Calculated properties

GAM run on Ag2GeTe2S (Cmc21), at 2 GPa finished: volume per atom = 29 Å³ per atom